DFT results

MoO3 (molybdic oxide) [P6/mmm] was studied in PET-OMAD-S (machine-learned potential), where its unit cell volume equals 179.0 Å³ and its number of formula units Z equals 3.

TiV5Pt2 [P-4m2] was studied in DFT-PBEsol, where its unit cell volume equals 109.9 Å³ and its number of atoms in the cell equals 8.

Al2Ga2SbAs3 [P-4m2] was studied in DFT-PBE, where its unit cell volume equals 202.8 Å³, its number of formula units Z equals 1 and its volume per atom equals 25.35 Å³.

Within DFT (r2SCAN), W2NbC2 [R-3m] is found to have a unit-cell volume (hexagonal axes, 15 atoms) of 179.4 Å³ and a volume per atom of 11.96 Å³.